Calculations on lithium zinc nitride (Li4ZnN2) in R-3m with PET-OMAD-S (machine-learned potential) yield an average volume per atom of 10.1 Å³/atom.
Calculations on sillenite Bi12TiO20 with r2SCAN yield a static dielectric constant of 41.6. In experiments on it, the static permittivity is 47 (single crystal).
With r2SCAN, we obtain for a (100)-oriented surface of cubic spinel ZnIn2O4 (terminated by a half-occupied layer of Zn, with In2O4 beneath, from the bulk band edges) a valence band maximum below the vacuum level of 6.27 eV.
Calculations on bismuth-site carbon (C(Bi)) in antiperovskite Mg3BiN with r2SCAN with HSE06 band edges yield a (+1/0) level relative to the valence band maximum of 0.10 eV, a donor ionization energy (+1/0) of 1.16 eV, an acceptor ionization energy (0/-1) of 0.45 eV and a (0/-1) level's depth below the conduction band minimum of 0.81 eV.